First-principles data

According to HISS, La2VWN4 [Pmma] (2 + 2 superlattice) has a V/N of 13.7 Å^3/atom. According to r2SCAN+D3(BJ), Mg2SnSiN4 [I-42m] (-3% uniaxial strain parallel to [100]) has a V/N of 11.9 Å^3/atom.